Calculated properties

[HSE06] rhombohedral Pd2PtGe4 (R-3m, rhombohedral): heat of formation = -0.4 eV/atom
[r²SCAN+rVV10] C12H8MnN6O5 (P-1): highest spin moment in any atom-centred sphere = 4.15 Bohr magnetons
[GW (G₀W₀@LDA)] trigonal W2S2SeTe (P3m1, trigonal), (0001) biaxial strain, ε_∥ = -3%, ε_⊥ = 0: calculated bandgap = 1.2 eV
[r2SCAN] orthorhombic SnInMo (Fddd, orthorhombic): electric field gradient V_zz at Mo = -8.55 ×10²¹ V/m², η of the EFG at Mo = 0.09, Mo quadrupolar coupling magnitude = 4.55 MHz, highest zero-field quadrupole resonance frequency of the Mo nuclei = 1.36 MHz, electric field gradient V_zz at In = 28.3 ×10²¹ V/m², η of the EFG at In = 0.82
[HSE06+SOC] orthorhombic Ti2Mg3O7 (Cmc21, orthorhombic), holes: thermoelectric power at 600 K and a carrier density of 1e+18 cm⁻³ = 723 μV/K, thermoelectric power at 600 K and a carrier density of 1e+19 cm⁻³ = 524 μV/K, thermoelectric power at 600 K and a carrier density of 1e+20 cm⁻³ = 328 μV/K, thermoelectric power at 600 K and a carrier density of 1e+21 cm⁻³ = 148 μV/K
[PET-OMAD-S+D3(BJ) (machine-learned potential)] hexagonal CdBaOSe (P63mc, hexagonal): incompressibility = 54 GPa
[r²SCAN+rVV10] NaTlSnBr6 (P-31c): electric field gradient V_zz at Sn = -0.20 ×10²¹ V/m², η of the EFG at Sn = 0.00, electric field gradient V_zz at Br = 38.6 ×10²¹ V/m², η of the EFG at Br = 0.22, Br quadrupolar coupling magnitude = 288 MHz, highest zero-field quadrupole resonance frequency of the Br nuclei = 145 MHz
[r2SCAN] La3Ag4Si2 (C2/m): heat of formation = -0.5 eV/atom